First-principles data

V₂NaO₄ (space group Pmmn, orthorhombic) by r2SCAN, quasi-harmonic to first order, at constant pressure, with the electrons' part, if any => heat capacity at constant pressure at 300 K by r2SCAN 141.4 J/(mol K)
InPtTi₄ (space group C2/m, monoclinic) by DFT-r2SCAN => energy above hull 102 meV/atom, cohesive energy 4.92 eV/atom, states at Fermi level 0.66 per eV per atom, unenhanced Sommerfeld coefficient 9.36 mJ/(mol K²), density 8.12 g/cm³, formation energy with spin-orbit coupling -0.448 eV/atom
CdPt₃ (space group Cmmm, orthorhombic) by DFT-r2SCAN => vibrational entropy (50 K) 22.8 J/(mol K), vibrational entropy (100 K) 66.0 J/(mol K), vibrational entropy (200 K) 126.4 J/(mol K), vibrational entropy (298 K) 164.8 J/(mol K), vibrational entropy (600 K) 233.2 J/(mol K), vibrational entropy (1000 K) 284.0 J/(mol K)
HgTe (mercuric telluride) (space group P3₂21, trigonal) by r2SCAN+rVV10 => isochoric heat capacity (50 K) 32.8 J/(mol K), isochoric heat capacity (100 K) 43.4 J/(mol K), isochoric heat capacity (200 K) 48.0 J/(mol K), isochoric heat capacity (298 K) 49.0 J/(mol K), isochoric heat capacity (600 K) 49.6 J/(mol K), isochoric heat capacity (1000 K) 49.8 J/(mol K) [measured: HgTe (zinc blende, F-43m): heat capacity = 54.81 J/(mol K) (300 K)]
BaPt2ZnSn (space group I-4m2) by DFT-r2SCAN => energy above hull 89 meV/atom, cohesive energy 4.37 eV/atom, states at Fermi level 0.51 per eV per atom, unenhanced Sommerfeld coefficient 6.00 mJ/(mol K²), density 10.4 g/cm³, formation energy with spin-orbit coupling -0.713 eV/atom
NbRh3 (space group Pm-3m) by PBEsol+DMFT => electronic heat capacity coefficient γ 5.824 mJ/(mol K²)
AlLa₃O (space group Pm3̄m, cubic) by DFT-PBEsol => mean linear thermal expansion coefficient at 300 K 9.434 10⁻⁶/K, mean Grüneisen parameter at 300 K 1.300, heat capacity at constant pressure at 300 K 119.95 J/(mol K), entropy at 298.15 K 185.80 J/(mol K)
PdPtCo₆ (space group P4/mmm, tetragonal), +1.2% uniaxial strain along [110] by PBEsol+DMFT => electronic heat capacity coefficient γ 144.08 mJ/(mol K²)
Li₃AlB₂O₆ (space group P1̄, triclinic) by DFT-r2SCAN => isochoric heat capacity (50 K) 16 J/(mol K), isochoric heat capacity (100 K) 56 J/(mol K), isochoric heat capacity (200 K) 131 J/(mol K), isochoric heat capacity (298 K) 181 J/(mol K), isochoric heat capacity (600 K) 252 J/(mol K), isochoric heat capacity (1000 K) 280 J/(mol K)
Sn₆AuTi₁₀ (space group P3̄1m, trigonal) by DFT-r2SCAN => energy above hull 8 meV/atom, cohesive energy 4.50 eV/atom, states at Fermi level 0.55 per eV per atom, unenhanced Sommerfeld coefficient 22.1 mJ/(mol K²), density 7.14 g/cm³, formation energy with spin-orbit coupling -0.398 eV/atom
ZnTi₆C₄ (space group Cmcm, orthorhombic) by DFT-r2SCAN => energy above hull 29 meV/atom, cohesive energy 6.28 eV/atom, states at Fermi level 0.35 per eV per atom, unenhanced Sommerfeld coefficient 9.0 mJ/(mol K²), density 5.08 g/cm³
Sn₂GeSi (space group I4̄2d, tetragonal) by r2SCAN, harmonic => ratio of the lowest phonon gap's upper edge to its lower (1 if there is no gap) by r2SCAN 1.18, zero-point energy by r2SCAN 34.3 meV per atom, vibrational entropy at 298 K by r2SCAN 135.6 J/(mol K)